Within r²SCAN+rVV10, PdC$_{6}$N$_{2}$H$_{18}$Cl$_{2}$ (C2/m) is found to have a splitting of the top two valence bands of 0.04 eV.
Within r²SCAN+rVV10, C8H10Br2 (C2/c) is found to have a splitting of the top two valence bands of 0.00 eV.
Within r²SCAN, H$_{8}$K$_{2}$N$_{4}$Zn (P-1) is found to have a splitting of the top two valence bands of 0.05 eV.
Within r²SCAN, S$_{6}$Si$_{2}$Sn (C2/c) is found to have a splitting of the top two valence bands of 0.19 eV.
GaO$_{2}$PS$_{2}$ (C2) was studied in r²SCAN, where its splitting of the top two valence bands equals 1.25 eV.
C$_{6}$H$_{12}$N$_{4}$O$_{6}$ (P2$_{1}$/c) was studied in r²SCAN+rVV10, where its splitting of the top two valence bands equals 0.00 eV.
AgInSeS (Cc) was studied in r²SCAN+rVV10, where its splitting of the top two valence bands equals 0.08 eV.
Within r²SCAN, MoN$_{6}$Th$_{3}$ (Cmc2$_{1}$) is found to have a splitting of the top two valence bands of 0.12 eV.
As$_{6}$Si$_{2}$Sr$_{5}$ (Pbam) was studied in r²SCAN+rVV10, where its splitting of the top two valence bands equals 0.00 eV.
Ca2ZnHfS5 (Cmc21) was studied in r²SCAN, where its splitting of the top two valence bands equals 0.11 eV.
Cs2LiTlCl6 (Fm-3m) was studied in r²SCAN+rVV10, where its splitting of the top two valence bands equals 0.00 eV.
CaCdF$_{4}$ (P4/mmm) was studied in r²SCAN, where its splitting of the top two valence bands equals 0.33 eV.